{"formula": "SrCo₃C₄O₁₂", "sg": "R3, No. 146", "xc": "r2SCAN+U", "effective density of states at the valence band edge at 300 K [cm⁻³]": 2.7e+20, "separation of the two highest valence bands in the VBM spin channel [eV]": 0.03, "energy spacing ΔE between the α- and β-spin valence-band tops [eV]": 0.09}
{"formula": "Mo₄O₁₁", "sg": "Cc, No. 9", "xc": "r2SCAN+U", "effective density of states at the valence band edge at 300 K [cm⁻³]": 1.9e+20, "separation of the two highest valence bands in the VBM spin channel [eV]": 0.00, "energy spacing ΔE between the α- and β-spin valence-band tops [eV]": 0.02}
{"formula": "Cs₂LiCmI₆", "sg": "Fm-3m, No. 225", "xc": "r2SCAN+rVV10", "effective density of states at the valence band edge at 300 K [cm⁻³]": 2.6e+20, "separation of the two highest valence bands in the VBM spin channel [eV]": 0.00, "energy spacing ΔE between the α- and β-spin valence-band tops [eV]": 0.00}
{"formula": "NpCu₂Na₂S₄", "sg": "C2/m, No. 12", "xc": "r2SCAN meta-GGA", "effective density of states at the valence band edge at 300 K [cm⁻³]": 3.6e+19, "separation of the two highest valence bands in the VBM spin channel [eV]": 0.43, "energy spacing ΔE between the α- and β-spin valence-band tops [eV]": 0.16}
{"formula": "MoTlH₂Cl₈", "sg": "P-1, No. 2", "xc": "r2SCAN+U+rVV10", "effective density of states at the valence band edge at 300 K [cm⁻³]": 8.7e+19, "separation of the two highest valence bands in the VBM spin channel [eV]": 0.50, "energy spacing ΔE between the α- and β-spin valence-band tops [eV]": 0.60}
{"formula": "Mn3FeSn2(PO4)6", "sg": "P1", "xc": "r2SCAN+U", "effective density of states at the valence band edge at 300 K [cm⁻³]": 9.4e+19, "separation of the two highest valence bands in the VBM spin channel [eV]": 0.06, "energy spacing ΔE between the α- and β-spin valence-band tops [eV]": 1.56}
{"formula": "BaLa5Cr5TiO18", "sg": "P3", "xc": "r2SCAN+U", "effective density of states at the valence band edge at 300 K [cm⁻³]": 6.2e+20, "separation of the two highest valence bands in the VBM spin channel [eV]": 0.02, "energy spacing ΔE between the α- and β-spin valence-band tops [eV]": 0.01}
{"formula": "V₂Mn₃Si₃O₁₂", "sg": "P-1, No. 2", "xc": "r2SCAN+U", "effective density of states at the valence band edge at 300 K [cm⁻³]": 1.2e+20, "separation of the two highest valence bands in the VBM spin channel [eV]": 0.01, "energy spacing ΔE between the α- and β-spin valence-band tops [eV]": 2.36}
{"formula": "NpTl₂NaS₄", "sg": "P2/m, No. 10", "xc": "r2SCAN+rVV10", "effective density of states at the valence band edge at 300 K [cm⁻³]": 1.4e+19, "separation of the two highest valence bands in the VBM spin channel [eV]": 0.66, "energy spacing ΔE between the α- and β-spin valence-band tops [eV]": 0.19}
{"formula": "CoCa₅O₆", "sg": "C2/m, No. 12", "xc": "r2SCAN+U", "effective density of states at the valence band edge at 300 K [cm⁻³]": 1.1e+20, "separation of the two highest valence bands in the VBM spin channel [eV]": 0.13, "energy spacing ΔE between the α- and β-spin valence-band tops [eV]": 0.12}
{"formula": "UTlRbCl₆", "sg": "P-31c, No. 163", "xc": "r2SCAN+U", "effective density of states at the valence band edge at 300 K [cm⁻³]": 3.8e+20, "separation of the two highest valence bands in the VBM spin channel [eV]": 0.00, "energy spacing ΔE between the α- and β-spin valence-band tops [eV]": 1.16}
{"formula": "CsPuO4", "sg": "P21/c", "xc": "r2SCAN meta-GGA", "effective density of states at the valence band edge at 300 K [cm⁻³]": 5.1e+20, "separation of the two highest valence bands in the VBM spin channel [eV]": 0.00, "energy spacing ΔE between the α- and β-spin valence-band tops [eV]": 0.01}
{"formula": "MgV4O10", "sg": "P-1", "xc": "r2SCAN+U", "effective density of states at the valence band edge at 300 K [cm⁻³]": 1.9e+20, "separation of the two highest valence bands in the VBM spin channel [eV]": 0.13, "energy spacing ΔE between the α- and β-spin valence-band tops [eV]": 1.54}
{"formula": "Ni4Nb2O9", "sg": "Pbcn", "xc": "r2SCAN+U", "effective density of states at the valence band edge at 300 K [cm⁻³]": 3.3e+20, "separation of the two highest valence bands in the VBM spin channel [eV]": 0.00, "energy spacing ΔE between the α- and β-spin valence-band tops [eV]": 0.31}
{"formula": "C8H10CoN4O6S2", "sg": "P-1", "xc": "r2SCAN+rVV10", "effective density of states at the valence band edge at 300 K [cm⁻³]": 1.4e+20, "separation of the two highest valence bands in the VBM spin channel [eV]": 0.16, "energy spacing ΔE between the α- and β-spin valence-band tops [eV]": 0.32}
{"formula": "rhombohedral double perovskite MnNiLa₂O₆", "xc": "r2SCAN+U", "effective density of states at the valence band edge at 300 K [cm⁻³]": 9.7e+19, "separation of the two highest valence bands in the VBM spin channel [eV]": 0.02, "energy spacing ΔE between the α- and β-spin valence-band tops [eV]": 0.61}
{"formula": "KCuPu2Cl8", "sg": "P-1", "xc": "r2SCAN+rVV10", "effective density of states at the valence band edge at 300 K [cm⁻³]": 7.6e+20, "separation of the two highest valence bands in the VBM spin channel [eV]": 0.00, "energy spacing ΔE between the α- and β-spin valence-band tops [eV]": 0.13}
{"formula": "HfNp₃Na₃S₈", "sg": "R-3m, No. 166", "xc": "r2SCAN meta-GGA", "effective density of states at the valence band edge at 300 K [cm⁻³]": 1.1e+20, "separation of the two highest valence bands in the VBM spin channel [eV]": 0.00, "energy spacing ΔE between the α- and β-spin valence-band tops [eV]": 2.09}
{"formula": "NiSiF₆", "sg": "R-3, No. 148", "xc": "r2SCAN+U", "effective density of states at the valence band edge at 300 K [cm⁻³]": 5.4e+20, "separation of the two highest valence bands in the VBM spin channel [eV]": 0.08, "energy spacing ΔE between the α- and β-spin valence-band tops [eV]": 0.38}
{"formula": "TiMn₃La₄O₁₂", "sg": "P-1, No. 2", "xc": "r2SCAN+U", "effective density of states at the valence band edge at 300 K [cm⁻³]": 5.3e+19, "separation of the two highest valence bands in the VBM spin channel [eV]": 0.09, "energy spacing ΔE between the α- and β-spin valence-band tops [eV]": 2.12}
{"formula": "CrSrTlF₆", "sg": "Imma, No. 74", "xc": "r2SCAN+U", "effective density of states at the valence band edge at 300 K [cm⁻³]": 9.2e+19, "separation of the two highest valence bands in the VBM spin channel [eV]": 0.13, "energy spacing ΔE between the α- and β-spin valence-band tops [eV]": 1.10}
{"formula": "Sr2Ti2O5", "sg": "Cc", "xc": "r2SCAN+U", "effective density of states at the valence band edge at 300 K [cm⁻³]": 5.9e+20, "separation of the two highest valence bands in the VBM spin channel [eV]": 0.00, "energy spacing ΔE between the α- and β-spin valence-band tops [eV]": 2.96}
{"formula": "ordered KFeSe₀.₅S₁.₅", "sg": "P1, No. 1", "xc": "r2SCAN+rVV10", "effective density of states at the valence band edge at 300 K [cm⁻³]": 7.2e+19, "separation of the two highest valence bands in the VBM spin channel [eV]": 0.22, "energy spacing ΔE between the α- and β-spin valence-band tops [eV]": 0.01}
{"formula": "NpH₃", "sg": "Cmc2₁, No. 36", "xc": "r2SCAN meta-GGA", "effective density of states at the valence band edge at 300 K [cm⁻³]": 1.7e+21, "separation of the two highest valence bands in the VBM spin channel [eV]": 0.00, "energy spacing ΔE between the α- and β-spin valence-band tops [eV]": 0.05}